| crystal | space group | system | theory | remark | result |
|---|---|---|---|---|---|
| Ti₆CN₂ | #136 | - | r2SCAN meta-GGA | - | volume 12.5 Å³ per atom |
| vacancy-ordered double perovskite Cs2PtCl6 | Fm-3m | holes | r2SCAN + SOC | The holes are so heavy that they may hop rather than move in bands, which the calculation assumes | maximum PF/τ at 300 K 6.9 ×10¹⁰ W/(m K² s); maximum PF/τ at 600 K 5.1 ×10¹⁰ W/(m K² s); maximum PF/τ at 900 K 4.3 ×10¹⁰ W/(m K² s) |